Simulation summary

According to the Boltzmann equation for a metal (on r2SCAN's electron-phonon coupling, with PBEsol's spin-orbit correction), Ti4TaC4 (I4/m) has a r2SCAN electron mean free path at 300 K, including any spin-orbit correction of 5.0 nm, an intrinsic (phonon-limited) resistivity ρ_e-ph at T = 300 K (r²SCAN plus SOC correction, if any) of 31.43 uOhm cm, a line resistivity at 8 nm linewidth and 300 K (square cross-section, r2SCAN with any spin-orbit coupling correction) of 42.2 uOhm cm, an electron Drude lifetime τ_D at T = 300 K from r2SCAN, with spin–orbit correction if any of 11.3 fs, a r2SCAN electrical resistivity anisotropy ratio (max/min, including any SOC correction) of 1.50 and an electrical resistivity due to phonon scattering at 300 K in the direction of highest conductivity (r²SCAN plus any spin-orbit coupling correction) of 27.94 uOhm cm. At the DFT-r2SCAN level, ZrHgF6 (Fm-3m, No. 225) shows a first-neighbor distance r(Zr–F) of 2.01 Å and a first-neighbor distance r(Hg–F) of 2.29 Å. According to r2SCAN+rVV10, SbTeO3Cl (Pnma, No. 62) has a mean atoms-in-molecules (AIM) charge on Sb of 2.00 e, a mean atoms-in-molecules (AIM) charge on Te of 2.42 e, a mean atoms-in-molecules (AIM) charge on Cl of -0.72 e and a mean atoms-in-molecules (AIM) charge on O of -1.23 e. At the r2SCAN+rVV10 level, Mo2WS6 (P3m1, No. 156) shows a hole effective mass m_h* in the (001) plane of 0.78 mₑ and an effective mass of holes in the c direction of 1.2 mₑ.